Simulation summary

## Sc5Pt9Si7 (space group P-6)
r2SCAN meta-GGA results
shear elastic modulus: 82.7 GPa
modulus of elasticity in tension: 215 GPa
ν: 0.30
calculated density: 10.8 g cm⁻³
K: 177 GPa
A$_U$: 0.04

## tetragonal CsRbIn$_2$Pb$_2$ (space group P4mm, no. 99)
r2SCAN meta-GGA results
shear elastic modulus: 8.2 GPa
modulus of elasticity in tension: 20.8 GPa
ν: 0.27
calculated density: 6.10 g cm⁻³
K: 14.3 GPa
A$_U$: 1.4

## CaSnN2 (space group Pna21)
r2SCAN meta-GGA results
shear elastic modulus: 37 GPa
modulus of elasticity in tension: 99 GPa

## SrPd2GeSi (space group P4/nmm)
r2SCAN meta-GGA results
shear elastic modulus: 36.1 GPa
modulus of elasticity in tension: 96.8 GPa
ν: 0.34
calculated density: 6.97 g cm⁻³
K: 100 GPa
A$_U$: 0.64